Calculated properties

## Rh (111) on top of Mg-terminated KMgF3 (001)
r2SCAN+rVV10 with HSE06 band edges results
electron Schottky barrier: 4.82 eV